First-principles data

AcPO (Cmcm) by HSE06 -> calculated band gap 0.0 eV
C<sub>14</sub>H<sub>16</sub>N<sub>2</sub>O<sub>6</sub>Zn (P2<sub>1</sub>/c) by r²SCAN+rVV10 -> calculated band gap 3.6 eV
hafnium disulfide (R-3m) by LAK -> calculated band gap 1.7 eV [experimental value: HfS2 (P-3m1): band gap 1.9 eV]
CaCo<sub>2</sub>PtSi<sub>2</sub> (Imma) by HSE06 -> calculated band gap 0.0 eV
Sc3InO (Pmmm) by r²SCAN -> calculated band gap 0.0 eV
Hf<sub>3</sub>SnH (Pm-3m) by GGA-PBEsol -> calculated band gap 0.0 eV
RbK(OH)<sub>2</sub> (I4/m) by HSE06 -> calculated band gap 5.8 eV
CsMnF<sub>4</sub>·2H<sub>2</sub>O (C2/c) by HSE06 -> calculated band gap 4.1 eV